| Formula | Symmetry | System | Theory | Energy above hull (E_hull) of the Li-free host framework [meV atom⁻¹] |
|---|---|---|---|---|
| LiFeO(SO4) | Pnma | element: Li | r²SCAN+U | 173 |